Computed values

Within vdW-DF3-opt1, La3Y3Mg2InAl3 [Imm2] (remark: doubtful: it includes the strain energy of another functional's geometry) is found to have a mixing energy relative to LaYInAl and LaYMgAl in the F-43m structure of -2.584 meV/atom.